Q: What does DFT-r2SCAN give for rhombohedral Cd$_{2}$Sc$_{3}$InO$_{8}$ [R$\bar{3}$m, no. 166] (-3.6% (0001) biaxial strain, out-of-plane dimension fixed)?
A: The average nearest-neighbour interatomic distance is 2.089 Å, the shortest bond length from O to its first coordination sphere is 2.071 Å and the distance from O to its farthest first-shell neighbor is 2.144 Å.

Task: estimate the DFT-r2SCAN result for rhombohedral In$_{2}$O$_{3}$ [R$\bar{3}$, no. 148] ([11$\bar{2}$0]–[1$\bar{1}$00] shear strain: +0.75%).
Answer: average nearest-neighbour interatomic distance 2.119 Å, shortest bond length from In to its first coordination sphere 2.102 Å and distance from In to its farthest first-shell neighbor 2.340 Å

Task: estimate the DFT-r2SCAN result for monoclinic Ag$_{2}$Ta$_{2}$Se$_{5}$S [Cm, no. 8] (under uniaxial strain of +2% in the [010] direction, other dimensions fixed).
Answer: average nearest-neighbour interatomic distance 2.597 Å, shortest bond length from S to its first coordination sphere 2.557 Å and distance from S to its farthest first-shell neighbor 2.697 Å

Task: estimate the DFT-HSE06 result for rhombohedral SrSnS$_{3}$ [R$\bar{3}$c, no. 167] (keeping the BaSnS$_{3}$ lattice).
Answer: average nearest-neighbour interatomic distance 2.665 Å and ⟨d$_{NN}$⟩ (Sr site, 3-fold coordination) 2.961 Å

Task: estimate the DFT-r2SCAN result for trigonal In$_{2}$AlN$_{2}$As [P3m1, no. 156] (keeping the In$_{2}$AlN$_{2}$P lattice).
Answer: average nearest-neighbour interatomic distance 2.095 Å and ⟨d$_{NN}$⟩ (As site, 4-fold coordination) 2.451 Å

Task: estimate the DFT-r2SCAN result for tetragonal Hf$_{4}$CuAl [P4/mmm, no. 123] (keeping the Ti$_{4}$CuAl lattice).
Answer: average nearest-neighbour interatomic distance 2.715 Å and ⟨d$_{NN}$⟩ (Hf site, 12-fold coordination) 2.857 Å

Q: What does HSE06+D3 give for tetragonal SrSb$_{4}$O$_{6}$Br$_{2}$ [I4/mmm, no. 139] (+1.5% (001) biaxial strain, out-of-plane dimension fixed)?
A: The average nearest-neighbour interatomic distance is 2.339 Å, the shortest bond length from Br to its first coordination sphere is 3.114 Å and the distance from Br to its farthest first-shell neighbor is 4.233 Å.

Q: What does DFT-r2SCAN give for the (100) surface of orthorhombic ordered Ta$_{0.75}$Nb$_{0.25}$P [Imm2, no. 44] (4.9 Å thick film)?
A: The average nearest-neighbour interatomic distance is 2.489 Å, the distance between the top and bottom atomic planes of the slab is 3.801 Å and the minimum interatomic distance is 2.467 Å.

Q: What does DFT-PBEsol give for tetragonal YMn2Co2 [I4/mmm, tetragonal] (constrained to the YTi2Co2 lattice)?
A: The average nearest-neighbour interatomic distance is 2.497 Å and the ⟨d$_{NN}$⟩ (Mn site, 4-fold coordination) is 2.423 Å.

Task: estimate the DFT-r2SCAN result for orthorhombic RuPt$_{4}$NiSi$_{4}$ [Amm2, no. 38] (under uniaxial strain of +1% in the [100] direction, other dimensions fixed).
Answer: average nearest-neighbour interatomic distance 2.444 Å, shortest bond length from Ru to its first coordination sphere 2.385 Å and distance from Ru to its farthest first-shell neighbor 2.784 Å

Task: estimate the DFT-r2SCAN result for the (110) surface of Pb2HgO2Cl2 [C2/m] (7.3 Å film).
Answer: average nearest-neighbour interatomic distance 2.308 Å, distance between the top and bottom atomic planes of the slab 8.228 Å and minimum interatomic distance 2.008 Å

Task: estimate the DFT-PBEsol result for the (110) surface of cubic MnRhTe [F$\bar{4}$3m, no. 216] (8.6 Å thick film).
Answer: average nearest-neighbour interatomic distance 2.540 Å, distance between the top and bottom atomic planes of the slab 6.751 Å and minimum interatomic distance 2.430 Å

Q: What does DFT-r2SCAN give for BaGa4Si3 [P4/mmm] (on the lattice of BaGa4Al3)?
A: The average nearest-neighbour interatomic distance is 2.742 Å and the average distance from the Si site to its first coordination shell is 2.678 Å.

Task: estimate the DFT-HSE06 result for the (010) surface of monoclinic Al$_{2}$Si$_{2}$O$_{7}$ [P2$_{1}$/c, no. 14] (14.0 Å thick film).
Answer: average nearest-neighbour interatomic distance 1.653 Å, distance between the top and bottom atomic planes of the slab 13.11 Å and minimum interatomic distance 1.570 Å

Task: estimate the DFT-r2SCAN result for tetragonal ScHfAu$_{2}$ [I4/mmm, no. 139] (keeping the ScHfIr$_{2}$ lattice).
Answer: average nearest-neighbour interatomic distance 2.812 Å and ⟨d$_{NN}$⟩ (Au site, 14-fold coordination) 2.997 Å